DFT results

Calculations on Ni3Al4 (C2/m) with DFT-PBE yield a volume of the conventional unit cell of 202.7 Å³, a number of formula units Z of 2 and a volume per atom of 14.48 Å³.
Calculations on trigonal Fe3Cl8 (P3121, no. 152) with r2SCAN+U+rVV10 yield a conventional cell volume (Z = 3) of 749.4 Å³ and a volume per atom of 22.71 Å³.